Computed values

crystal & symmetry & functional & result \\
\hline
GeSi5N8 & R-3m & PET-OMat-S (machine-learned potential) & volume of the conventional unit cell (hexagonal axes, 42 atoms) 366.1 Å³ \\
orthorhombic TiTa$_{2}$ON$_{4}$ & No. 63 & DFT-HSE06 & volume of the conventional unit cell 395.8 Å³; number of atoms in the cell 32 \\
Cs2F6InRb & Fm-3m & CHGNet 0.3.0 (machine-learned potential) & volume of the conventional unit cell 896.0 Å³; number of formula units Z 4; volume per atom 22.40 Å³ \\
monoclinic TlI$_{2}$ (thallium iodide) & No. 14 & r2SCAN+rVV10 & volume of the conventional unit cell 506.8 Å³; number of formula units Z 4 \\
CaFe2PAs & I4mm & MACE-MPA-0 (machine-learned potential) & volume of the conventional unit cell 153.7 Å³; number of atoms in the cell 10; volume per atom 15.37 Å³ \\
monoclinic InRhTiO$_{5}$ (indium rhodium titanium oxide) & No. 9 & DFT-r2SCAN & volume of the conventional unit cell (32 atoms) 348.5 Å³ \\
ZrTi2FeNi2 & P21/m & DFT-PBEsol & volume of the conventional unit cell (Z = 2) 167.5 Å³ \\
trigonal LaAuCdSb$_{2}$ (lanthanum gold cadmium antimonide) & No. 156 & DFT-PBEsol & volume of the conventional unit cell (5 atoms) 144.0 Å³ \\
orthorhombic MoPd$_{2}$Co$_{3}$Si$_{3}$ (molybdenum palladium cobalt silicide) & No. 38 & DFT-PBEsol & volume of the conventional unit cell (Z = 2) 222.0 Å³; volume per atom 12.34 Å³ \\
rhombohedral Hf$_{6}$O (hafnium oxide) & No. 148 & DFT-r2SCAN & volume of the conventional unit cell (hexagonal axes) 407.8 Å³; number of atoms in the cell 21 \\
rhombohedral Pd$_{3}$Pb$_{2}$Se$_{2}$ (palladium lead selenide) & No. 166 & DFT-r2SCAN & volume of the conventional unit cell (hexagonal axes, 21 atoms) 456.3 Å³; volume per atom 21.73 Å³ \\
rhombohedral Hg$_{2}$Cd$_{3}$S$_{4}$Te & No. 160 & DFT-PBEsol & volume of the conventional unit cell (hexagonal axes) 802.4 Å³; number of formula units Z 3 \\
triclinic Ag$_{4}$C$_{2}$S$_{5}$O & No. 1 & HSEsol & volume of the conventional unit cell (12 atoms) 240.9 Å³; volume per atom 20.08 Å³ \\
orthorhombic CsYMgSe$_{3}$ (cesium yttrium magnesium selenide) & No. 63 & r2SCAN+rVV10 & volume of the conventional unit cell 743.5 Å³; number of formula units Z 4 \\
SrBe2P2 & I4/mmm & DFT-PBE & volume of the conventional unit cell (Z = 2) 168.4 Å³ \\
tetragonal Fe$_{2}$Co intermetallic & No. 139 & DFT-r2SCAN & volume of the conventional unit cell 69.12 Å³; number of atoms in the cell 6 \\
BiOF & I4/m & DFT-PBE & volume of the conventional unit cell 504.2 Å³; number of formula units Z 8 \\
beta-tellurium trioxide & - & DFT-PBEsol & volume of the conventional unit cell (hexagonal axes) 280.5 Å³; number of formula units Z 6 \\
rhombohedral AuAg$_{3}$ intermetallic & No. 166 & DFT-PBE & volume of the conventional unit cell (hexagonal axes) 214.0 Å³; number of atoms in the cell 12; volume per atom 17.83 Å³ \\
Sb2STe2 & R-3m & rev-vdW-DF2 & volume of the conventional unit cell (hexagonal axes) 446.0 Å³; number of atoms in the cell 15 \\
orthorhombic Na$_{2}$InGaTe$_{4}$ (sodium indium gallium telluride) & No. 42 & DFT-r2SCAN & volume of the conventional unit cell (32 atoms) 1156 Å³ \\
monoclinic C$_{26}$H$_{12}$Cl$_{4}$GaSe$_{14}$ & No. 11 & rVV10 & volume of the conventional unit cell 1891 Å³; number of atoms in the cell 114; volume per atom 16.59 Å³ \\
RbAu2As & Pnma & DFT-r2SCAN & volume of the conventional unit cell (16 atoms) 555.4 Å³ \\
tetragonal Ca$_{2}$Ag$_{3}$Ga$_{4}$Sn intermetallic & No. 115 & DFT-r2SCAN & volume of the conventional unit cell 211.7 Å³; number of formula units Z 1 \\